Simulation summary

Task: estimate the r2SCAN meta-GGA result for Ba6ZrO8 (Fm-3m, No. 225).
Answer: K0 80 GPa